Computed values

1. Mg6InGa (space group P4/mmm): r2SCAN bare conduction-electron plasma energy E_p 7.60 eV, unscreened plasma energy (minimum over polarisation directions) 7.55 eV, energy of the lowest plasmon mode 11.78 eV, localized surface plasmon resonance quality factor −ε_1/ε_2 at 633 nm 1.6, solar absorptivity of the opaque material 17 %, luminous transmittance T_lum for a 10 nm thin film 19 %
2. Mg6PdZn (space group I4/mmm): r2SCAN bare conduction-electron plasma energy E_p 6.90 eV, unscreened plasma energy (minimum over polarisation directions) 6.28 eV, energy of the lowest plasmon mode 11.47 eV, localized surface plasmon resonance quality factor −ε_1/ε_2 at 633 nm 1.3, solar absorptivity of the opaque material 19 %, luminous transmittance T_lum for a 10 nm thin film 19 %
3. HfZrW4 (space group F-43m): r2SCAN bare conduction-electron plasma energy E_p 4.60 eV, solar absorptivity of the opaque material 42 %, luminous transmittance T_lum for a 10 nm thin film 12 %, average interband contribution to Im(ε) in the 800–2500 nm range 26
4. BaMgRhZn2 (space group P4/mmm): r2SCAN bare conduction-electron plasma energy E_p 4.27 eV, energy of the lowest plasmon mode 10.21 eV, solar absorptivity of the opaque material 56 %, luminous transmittance T_lum for a 10 nm thin film 38 %, width of the photon-energy range with hyperbolic dispersion 0.00 eV, average interband contribution to Im(ε) in the 800–2500 nm range 6.5
5. NiBi3 (space group Pnma): r2SCAN+rVV10 bare conduction-electron plasma energy E_p 3.33 eV, unscreened plasma energy (minimum over polarisation directions) 2.43 eV, energy of the lowest plasmon mode 15.64 eV, localized surface plasmon resonance quality factor −ε_1/ε_2 at 633 nm 0.01, solar absorptivity of the opaque material 38 %, luminous transmittance T_lum for a 10 nm thin film 18 %
6. Pd3Sn2As (space group Cmc21): r2SCAN bare conduction-electron plasma energy E_p 3.82 eV, unscreened plasma energy (minimum over polarisation directions) 3.54 eV, energy of the lowest plasmon mode 15.34 eV, localized surface plasmon resonance quality factor −ε_1/ε_2 at 633 nm 0.18, solar absorptivity of the opaque material 37 %, luminous transmittance T_lum for a 10 nm thin film 22 %
7. Fr2Rh3O4 (space group Fmmm): r2SCAN bare conduction-electron plasma energy E_p 2.77 eV, unscreened plasma energy (minimum over polarisation directions) 0.03 eV, energy of the lowest plasmon mode 2.33 eV, spectral width of the transmission window above the plasmon 0.90 eV, solar absorptivity of the opaque material 64 %, luminous transmittance T_lum for a 10 nm thin film 88 %
8. SrIrZn2 (space group R3m): r2SCAN bare conduction-electron plasma energy E_p 4.15 eV, unscreened plasma energy (minimum over polarisation directions) 2.62 eV, energy of the lowest plasmon mode 11.46 eV, localized surface plasmon resonance quality factor −ε_1/ε_2 at 633 nm 0.53, solar absorptivity of the opaque material 42 %, luminous transmittance T_lum for a 10 nm thin film 30 %
9. La3RuBi (space group P63/mmc): r2SCAN+rVV10 bare conduction-electron plasma energy E_p 2.97 eV, unscreened plasma energy (minimum over polarisation directions) 2.65 eV, energy of the lowest plasmon mode 10.50 eV, solar absorptivity of the opaque material 47 %, luminous transmittance T_lum for a 10 nm thin film 22 %, width of the photon-energy range with hyperbolic dispersion 0.00 eV
10. A15 Zr3Sn (space group Pm-3n): r2SCAN bare conduction-electron plasma energy E_p 3.67 eV, energy of the lowest plasmon mode 16.25 eV, localized surface plasmon resonance quality factor −ε_1/ε_2 at 633 nm 0.26, solar absorptivity of the opaque material 39 %, luminous transmittance T_lum for a 10 nm thin film 28 %, average interband contribution to Im(ε) in the 800–2500 nm range 44
11. MnNiPd2 (space group P4/mmm): r2SCAN bare conduction-electron plasma energy E_p 6.14 eV, solar absorptivity of the opaque material 37 %, luminous transmittance T_lum for a 10 nm thin film 19 %, width of the photon-energy range with hyperbolic dispersion 0.00 eV, average interband contribution to Im(ε) in the 800–2500 nm range 27
12. NdOs4Sb12 (space group Im-3): r2SCAN bare conduction-electron plasma energy E_p 1.89 eV, energy of the lowest plasmon mode 16.65 eV, solar absorptivity of the opaque material 53 %, luminous transmittance T_lum for a 10 nm thin film 22 %, average interband contribution to Im(ε) in the 800–2500 nm range 9.6
13. Nb2W5 (space group R-3m): r2SCAN bare conduction-electron plasma energy E_p 6.80 eV, unscreened plasma energy (minimum over polarisation directions) 6.49 eV, energy of the lowest plasmon mode 15.24 eV, localized surface plasmon resonance quality factor −ε_1/ε_2 at 633 nm 0.12, solar absorptivity of the opaque material 36 %, luminous transmittance T_lum for a 10 nm thin film 19 %
14. PdHg (space group P213): r2SCAN bare conduction-electron plasma energy E_p 5.19 eV, localized surface plasmon resonance quality factor −ε_1/ε_2 at 633 nm 0.60, solar absorptivity of the opaque material 34 %, luminous transmittance T_lum for a 10 nm thin film 37 %, average interband contribution to Im(ε) in the 800–2500 nm range 47
15. Ba2Pd3Ga4Sn (space group P-4m2): r2SCAN bare conduction-electron plasma energy E_p 3.81 eV, unscreened plasma energy (minimum over polarisation directions) 2.23 eV, energy of the lowest plasmon mode 11.69 eV, localized surface plasmon resonance quality factor −ε_1/ε_2 at 633 nm 0.54, solar absorptivity of the opaque material 37 %, luminous transmittance T_lum for a 10 nm thin film 31 %
16. Sr2Mg4Sn3Ge (space group P-4m2): r2SCAN bare conduction-electron plasma energy E_p 4.32 eV, unscreened plasma energy (minimum over polarisation directions) 0.76 eV, energy of the lowest plasmon mode 11.85 eV, solar absorptivity of the opaque material 48 %, luminous transmittance T_lum for a 10 nm thin film 24 %, width of the photon-energy range with hyperbolic dispersion 1.04 eV
17. Ti4Ga2AlGe5 (space group I-4m2): r2SCAN bare conduction-electron plasma energy E_p 2.92 eV, unscreened plasma energy (minimum over polarisation directions) 1.20 eV, energy of the lowest plasmon mode 17.61 eV, solar absorptivity of the opaque material 46 %, luminous transmittance T_lum for a 10 nm thin film 19 %, width of the photon-energy range with hyperbolic dispersion 0.00 eV
18. TaW3B4 (space group Pmm2): r2SCAN bare conduction-electron plasma energy E_p 6.37 eV, unscreened plasma energy (minimum over polarisation directions) 5.91 eV, localized surface plasmon resonance quality factor −ε_1/ε_2 at 633 nm 0.40, solar absorptivity of the opaque material 35 %, luminous transmittance T_lum for a 10 nm thin film 26 %, width of the photon-energy range with hyperbolic dispersion 0.00 eV
19. CaTiRh (space group P4/nmm): r2SCAN bare conduction-electron plasma energy E_p 2.87 eV, unscreened plasma energy (minimum over polarisation directions) 1.80 eV, energy of the lowest plasmon mode 11.23 eV, localized surface plasmon resonance quality factor −ε_1/ε_2 at 633 nm 0.09, solar absorptivity of the opaque material 50 %, luminous transmittance T_lum for a 10 nm thin film 37 %
20. NiIrP (space group F-43m): r2SCAN bare conduction-electron plasma energy E_p 6.00 eV, energy of the lowest plasmon mode 22.46 eV, localized surface plasmon resonance quality factor −ε_1/ε_2 at 633 nm 0.42, solar absorptivity of the opaque material 38 %, luminous transmittance T_lum for a 10 nm thin film 31 %, average interband contribution to Im(ε) in the 800–2500 nm range 31
21. Ca2PdSi2 (space group C2/m): r2SCAN bare conduction-electron plasma energy E_p 3.38 eV, unscreened plasma energy (minimum over polarisation directions) 2.17 eV, energy of the lowest plasmon mode 13.90 eV, solar absorptivity of the opaque material 53 %, luminous transmittance T_lum for a 10 nm thin film 34 %, width of the photon-energy range with hyperbolic dispersion 0.00 eV
22. Hf2PdZn3 (space group Fmmm): r2SCAN bare conduction-electron plasma energy E_p 4.56 eV, unscreened plasma energy (minimum over polarisation directions) 3.26 eV, energy of the lowest plasmon mode 15.07 eV, localized surface plasmon resonance quality factor −ε_1/ε_2 at 633 nm 0.20, solar absorptivity of the opaque material 41 %, luminous transmittance T_lum for a 10 nm thin film 26 %
23. Cr3Fe3GeAs2 (space group P-62m): r2SCAN bare conduction-electron plasma energy E_p 3.16 eV, unscreened plasma energy (minimum over polarisation directions) 2.69 eV, energy of the lowest plasmon mode 19.65 eV, solar absorptivity of the opaque material 52 %, luminous transmittance T_lum for a 10 nm thin film 28 %, width of the photon-energy range with hyperbolic dispersion 0.00 eV
24. Ti2PdAuAl2 (space group P-6m2): r2SCAN bare conduction-electron plasma energy E_p 3.74 eV, unscreened plasma energy (minimum over polarisation directions) 3.10 eV, energy of the lowest plasmon mode 15.63 eV, localized surface plasmon resonance quality factor −ε_1/ε_2 at 633 nm 0.04, solar absorptivity of the opaque material 45 %, luminous transmittance T_lum for a 10 nm thin film 27 %
25. Pd3S (space group I-4): r2SCAN bare conduction-electron plasma energy E_p 1.67 eV, unscreened plasma energy (minimum over polarisation directions) 1.60 eV, energy of the lowest plasmon mode 17.18 eV, localized surface plasmon resonance quality factor −ε_1/ε_2 at 633 nm 0.06, solar absorptivity of the opaque material 43 %, luminous transmittance T_lum for a 10 nm thin film 26 %
26. Ti4V2Si3C3 (space group C2/c): r2SCAN bare conduction-electron plasma energy E_p 3.62 eV, unscreened plasma energy (minimum over polarisation directions) 2.67 eV, energy of the lowest plasmon mode 20.41 eV, solar absorptivity of the opaque material 46 %, luminous transmittance T_lum for a 10 nm thin film 27 %, width of the photon-energy range with hyperbolic dispersion 0.00 eV
27. WNi5Cu2 (space group I4/mmm): r2SCAN bare conduction-electron plasma energy E_p 3.38 eV, localized surface plasmon resonance quality factor −ε_1/ε_2 at 633 nm 0.25, solar absorptivity of the opaque material 34 %, luminous transmittance T_lum for a 10 nm thin film 12 %, width of the photon-energy range with hyperbolic dispersion 0.00 eV, average interband contribution to Im(ε) in the 800–2500 nm range 54
28. scandium(II) oxide (space group Pmmn): r2SCAN bare conduction-electron plasma energy E_p 2.30 eV, unscreened plasma energy (minimum over polarisation directions) 1.54 eV, energy of the lowest plasmon mode 9.49 eV, onset of interband transitions 0.53 eV, localized surface plasmon resonance quality factor −ε_1/ε_2 at 633 nm 0.08, solar absorptivity of the opaque material 68 %
29. Co5In (space group Cmmm): r2SCAN bare conduction-electron plasma energy E_p 6.56 eV, unscreened plasma energy (minimum over polarisation directions) 5.94 eV, energy of the lowest plasmon mode 14.33 eV, localized surface plasmon resonance quality factor −ε_1/ε_2 at 633 nm 0.69, solar absorptivity of the opaque material 31 %, luminous transmittance T_lum for a 10 nm thin film 31 %
30. MgZr2Pd3 (space group P-3m1): r2SCAN bare conduction-electron plasma energy E_p 3.73 eV, unscreened plasma energy (minimum over polarisation directions) 3.65 eV, energy of the lowest plasmon mode 12.13 eV, localized surface plasmon resonance quality factor −ε_1/ε_2 at 633 nm 0.28, solar absorptivity of the opaque material 39 %, luminous transmittance T_lum for a 10 nm thin film 40 %
31. Y2RuRh (space group P4/mmm): r2SCAN bare conduction-electron plasma energy E_p 5.76 eV, unscreened plasma energy (minimum over polarisation directions) 5.65 eV, energy of the lowest plasmon mode 11.46 eV, localized surface plasmon resonance quality factor −ε_1/ε_2 at 633 nm 0.17, solar absorptivity of the opaque material 41 %, luminous transmittance T_lum for a 10 nm thin film 38 %
32. La2Ni3RuSn4 (space group P-4m2): r2SCAN bare conduction-electron plasma energy E_p 3.46 eV, unscreened plasma energy (minimum over polarisation directions) 2.27 eV, energy of the lowest plasmon mode 13.89 eV, localized surface plasmon resonance quality factor −ε_1/ε_2 at 633 nm 0.17, solar absorptivity of the opaque material 45 %, luminous transmittance T_lum for a 10 nm thin film 34 %